First-principles data

Q: What does r²SCAN+rVV10 give for ThHg in Pm-3m?
A: The magnetic moment is 0.00 μB/formula unit.

Task: estimate the r2SCAN meta-GGA result for ScHf2ZrC3N in R3m.
Answer: magnetic moment 0.00 μB/formula unit

Q: What does r2SCAN meta-GGA give for ThIr2B2 in I4/mmm?
A: The magnetic moment is 0.00 μB/formula unit.

Q: What does r2SCAN meta-GGA give for Ir3O4 in Fd-3m?
A: The magnetic moment is 0.00 μB/formula unit.

Q: What does r2SCAN meta-GGA give for AgPHSF in P21/c?
A: The magnetic moment is 0.00 μB/formula unit.

Task: estimate the r²SCAN+D3 result for Bi2HfTeO7 in P1.
Answer: magnetic moment 0.00 μB/formula unit

Task: estimate the r²SCAN+rVV10 result for Ni2Au2Se5 in Pm.
Answer: magnetic moment 0.00 μB/formula unit

Task: estimate the r2SCAN meta-GGA result for Mo2CrN3 in R-3 (remark: doubtful; another spin order may be lower).
Answer: magnetic moment 1.63 μB/formula unit

Task: estimate the r²SCAN+rVV10 result for Hg3S2F2 in I213.
Answer: magnetic moment 0.00 μB/formula unit

Task: estimate the PBEsol0 result for Li2MoF6 in P42/mnm.
Answer: magnetic moment 2.00 μB/formula unit

Q: What does r2SCAN meta-GGA give for CrGe53 in F-43m?
A: The magnetic moment is 0.00 μB/formula unit.

Task: estimate the WC result for RuRhCoNi2 in Cm (remark: another spin order may be lower).
Answer: magnetic moment 1.73 μB/formula unit

Task: estimate the r2SCAN meta-GGA result for CaMg9Au2 in I41/amd.
Answer: magnetic moment 0.00 μB/formula unit

Q: What does GGA-PBEsol give for HfMnO4 in P21/c?
A: The magnetic moment is 0.00 μB/formula unit.

Q: What does HSE06 hybrid DFT give for SrHPO4 in P1?
A: The magnetic moment is 0.00 μB/formula unit.

Q: What does HSE06 hybrid DFT give for KBaNbO4 in Aem2?
A: The magnetic moment is 0.00 μB/formula unit.